Calculated properties

Br–Si–O–Si(NH)–NH2 dimers by Quantum ESPRESSO (PBE, equivalent core) → O(1s) core-electron binding energy shift -0.44 eV, Si(2p) core-electron binding energy shift at the left atom 1.52 eV
O-bridged dimer H₂P–Si–O–Si(O)–OCH₃ (strain ε = −0.5%) by r²SCAN ΔSCF with a full core hole → O(1s) core-electron binding energy shift 0.18 eV, Si(2p) core-electron binding energy shift at the left atom 1.22 eV, Si 2p core-level shift of the right atom 2.01 eV
O-bridged Si dimer terminated by Cl (left) and H (right) by Quantum ESPRESSO (PBE, equivalent core) → O(1s) core-electron binding energy shift -0.69 eV, Si(2p) core-electron binding energy shift at the left atom 1.78 eV
−0.5%-strained surface terminated by H₂N–Si–Si(O)–OCH₃ dimers by Quantum ESPRESSO (PBE, equivalent core) → O(1s) core-electron binding energy shift 0.20 eV, Si(2p) core-electron binding energy shift at the left atom 0.52 eV